At the r2SCAN+U level, orthorhombic CdV2O10P2 (Fdd2) shows a log moment slope with log volume of 0.32 and a hydrostatic bulk modulus of 129 GPa.
According to r2SCAN + spin-orbit coupling, monoclinic CoCr3As4 (P2/m) has a spin magnetisation of 0.34 T.
At the r²SCAN level, rhombohedral Ag2AuMg4 (R-3m) shows a formation energy of -0.3 eV per atom.
According to r2SCAN+U, NaBaCr2F9 (P21/c) has a magnetic moment of 0.0 μB per atom.
According to r²SCAN, tetragonal GaCo2La2 (P4/mbm) has a magnetic moment of 0.0 μB per atom.
At the revTPSS level, cubic Ga2Co21B6 (Fm-3m) (remark: the magnetic order is undecided) shows a magnetic moment of 0.7 μB per atom.
According to r2SCAN with HSE06 band edges, the O_P defect in monoclinic Hg2Ge2AsP3 (C2) (site 4c at 0.25 0.24 0.28) has a transition level above valence band (+1/0) of 0.49 eV and a transition level below conduction band (+1/0) of 0.00 eV.
According to r²SCAN, rhombohedral AlGa3PdNi3 (R3) (remark: metallic, and in good metals electrons carry most of the heat) has a bulk over shear modulus of 2.38, a longitudinal sound speed of 5.51 km/s, a transverse sound speed of 2.86 km/s, a mean sound speed of 3.20 km/s, a Debye temperature of 407 K and a minimum lattice thermal conductivity of 1.1 W/(m K).
According to Ziman's formula (on r2SCAN's electron-phonon coupling, with PBEsol's spin-orbit correction), monoclinic Zr2Hf5N2 (C2/m) has a rise of the phonon-limited resistivity with temperature at 300 K of 0.365 % per K.
At the r²SCAN level, trigonal RhSrTeO6 (P312) shows an elastic constant (C11) of 224 GPa, an elastic constant (C12) of 113 GPa, an elastic constant (C13) of 59.5 GPa, an elastic constant (C33) of 112 GPa, an elastic constant (C44) of 42.1 GPa and an elastic constant (C15) of -15.1 GPa.
At the r²SCAN level, orthorhombic Al5Cu2Sr (Immm) shows a field gradient Vzz (Sr) of 4.68 ×10²¹ V/m², a field gradient's asymmetry (Sr) of 0.02, a quadrupole coupling size (Sr) of 34.5 MHz, a highest NQR line (Sr) of 5.76 MHz, a field gradient Vzz (Cu) of 0.51 ×10²¹ V/m² and a field gradient's asymmetry (Cu) of 0.02.
At the r²SCAN level, CaRhIrP2 (C2/m) shows a mean Bader charge (Ca) of 1.44 e, a mean Bader charge (Rh) of -0.39 e, a mean Bader charge (Ir) of -0.41 e and a mean Bader charge (P) of -0.32 e.
At the r²SCAN level, hexagonal Ga3NiNb2 (P63/mmc) shows a resistivity times mean free path along worst axis of 35.1 ×10⁻¹⁶ Ω m².
According to r²SCAN, Ca3Zn8Al3 (Immm) has an elastic constant (C11) of 131 GPa, an elastic constant (C12) of 56.7 GPa, an elastic constant (C13) of 23.0 GPa, an elastic constant (C22) of 86.9 GPa, an elastic constant (C23) of 41.2 GPa and an elastic constant (C33) of 127 GPa.
According to r2SCAN+rVV10, monoclinic Bi2Pt2Sr (P21/m) has a states at the Fermi level per eV per atom of its element (Sr 4d) of 0.30, a states at the Fermi level per eV per atom of its element (Pt 5d) of 0.29, a states at the Fermi level per eV per atom of its element (Bi 6s) of 0.043 and a states at the Fermi level per eV per atom of its element (Bi 6p) of 0.42.
At the r²SCAN level, tetragonal Os2PuSi2 (I4/mmm) shows a mean interband ε2 from 800 to 2500 nm of 31.
At the r²SCAN level, the neutral V_C defect in orthorhombic MoUC2 (Pnma) (C-rich) shows a formation energy of 1.2 eV.
According to r2SCAN shifted to the HSE06 gap, BaLaReN4 (P21/m) has a refractive index at 589 nm (along b) of 2.44, a refractive index at 589 nm (nearly perpendicular to the ab plane) of 2.44 and a refractive index at 589 nm (at 5° from a) of 2.54.
At the r2SCAN+rVV10 level, tetragonal SnIn2NiTe (P4/mmm) shows a band centre from the Fermi level (filled shells, Te 5p) of -2.00 eV.
According to LDA, the (010) face of orthorhombic ordered Cd0.25Zn0.75S (Pmn21) (13.4 Å film) has a surface electron affinity of 4.3 eV.
At the r2SCAN with HSE06 band edges level, the interface between Ta and diamond (110) (remark: this method failed its lab check) shows an electron barrier of 4.28 eV and a hole barrier of 1.01 eV. In the lab, Ta on C (diamond) shows a Schottky barrier for holes of 0.8 eV ((001) face, hydrogen-terminated surface, I-V).
At the LDA level, tetragonal CuCdLa2 (P4/mmm) (remark: without LO-TO splitting) shows a highest zone-center phonon of 114 cm⁻¹.
According to HSE06, the Li_Sr defect in β-distrontium silicate (P21/c) (site 4e at 0.31 0.16 0.08) (remark: further charges may be stable) has a transition level above valence band (+1/0) of 0.78 eV, a transition level below conduction band (+1/0) of 5.56 eV, a transition level above valence band (0/-1) of 0.81 eV and a transition level below conduction band (0/-1) of 5.53 eV.
According to PET-OMat-S (machine-learned potential), Ca4Fe4P4CN3 (I4mm) has a transverse speed of sound in a polycrystal of 4.379 km/s and an elastic Debye temperature of 602.9 K.
According to r2SCAN + spin-orbit coupling, holes in TiNbSbO6 (P-1) has a Seebeck coefficient at 900 K (doping 1e+18 per cm³) of 722 μV/K, a Seebeck coefficient at 900 K (doping 1e+19 per cm³) of 523 μV/K, a Seebeck coefficient at 900 K (doping 1e+20 per cm³) of 326 μV/K and a Seebeck coefficient at 900 K (doping 1e+21 per cm³) of 139 μV/K.
According to r²SCAN, the (010) face of orthorhombic RuZr3O (Cmcm) (terminated by Zr over 2 Zr) has a work function of 3.8 eV.
At the r2SCAN+rVV10 level, orthorhombic BiLa4Se3 (Pmmm) shows a nearest neighbours (La–Se) of 3.01 Å and a nearest neighbours (La–Bi) of 3.12 Å.
At the r²SCAN level, tetragonal ordered Cu7In0.5Ga0.5 (P4/mmm) shows a plasma frequency of 7.62 eV, a rms Fermi velocity of 9.66 ×10⁵ m/s, a resistivity times mean free path of 8.49 ×10⁻¹⁶ Ω m², a lowest plasma frequency of 7.61 eV, a highest plasma frequency of 7.63 eV and a resistivity times mean free path along best axis of 8.34 ×10⁻¹⁶ Ω m².
At the r2SCAN+D3(BJ)-ATM level, a freestanding sheet of monoclinic MoMgF6 (C2/m) (1 layer) shows a cleavage energy of 0.2 J/m².
At the r²SCAN level, the (11-20) surface of IrCo3 (P-6m2) (3.9 Å film) (remark: doubtful: it includes the strain energy of another functional's geometry) shows a surface energy of 2.6 J/m².
At the r2SCAN+U+rVV10 level, CsNiRuCl6 (P312) shows a hole mass (in the ab plane) of 9.8 m_e and a hole mass (along c) of 45 m_e.
According to r2SCAN+DMFT at 300 K with a fixed double counting, paramagnetic, hexagonal CoMn3Nb2 (P63/mmc) (double counting: fixed, bands: r2scan, kelvin: 300) has a paramagnet's gap by DMFT of 0.0 eV, a paramagnet's largest lasting local moment along one axis by DMFT of 0.37 μB and a largest instantaneous local moment along one axis by DMFT of 2.13 μB.